DFT results

Nb₅SrO₈ [P4/m, No. 83] by DFT-r2SCAN => mean net atomic charge of Sr from Bader analysis 1.69 e, mean net atomic charge of Nb from Bader analysis 1.74 e, mean net atomic charge of O from Bader analysis -1.30 e
Li₂Na₃IO₆ [C2/m, No. 12] by DFT-r2SCAN => mean net atomic charge of Na from Bader analysis 0.87 e, mean net atomic charge of Li from Bader analysis 0.90 e, mean net atomic charge of I from Bader analysis 3.57 e, mean net atomic charge of O from Bader analysis -1.33 e
AlB [R3m, No. 160] by DFT-r2SCAN => mean net atomic charge of Al from Bader analysis 1.08 e, mean net atomic charge of B from Bader analysis -1.08 e
Nb₄RbBr₁₁ [Pmma, No. 51] by r²SCAN+rVV10 => mean net atomic charge of Rb from Bader analysis 0.88 e, mean net atomic charge of Nb from Bader analysis 1.37 e, mean net atomic charge of Br from Bader analysis -0.58 e
ordered Cs₁.₅Rb₀.₅MnI₄ [P-3m1, No. 164] by r²SCAN+U+rVV10 => mean net atomic charge of Cs from Bader analysis 0.86 e, mean net atomic charge of Rb from Bader analysis 0.79 e, mean net atomic charge of Mn from Bader analysis 1.17 e, mean net atomic charge of I from Bader analysis -0.72 e
Pa₂MnZnO₈ [C2, No. 5] by DFT-r2SCAN => mean net atomic charge of Zn from Bader analysis 1.40 e, mean net atomic charge of Mn from Bader analysis 1.99 e, mean net atomic charge of Pa from Bader analysis 3.01 e, mean net atomic charge of O from Bader analysis -1.18 e
C₁₀H₈N₈ [P-1, No. 2] by r²SCAN+rVV10 => mean net atomic charge of C from Bader analysis 0.65 e, mean net atomic charge of H from Bader analysis 0.20 e, mean net atomic charge of N from Bader analysis -1.02 e
TiNi2Al3 [P4/mmm] by DFT-r2SCAN => mean net atomic charge of Ti from Bader analysis 0.75 e, mean net atomic charge of Ni from Bader analysis -1.99 e, mean net atomic charge of Al from Bader analysis 1.07 e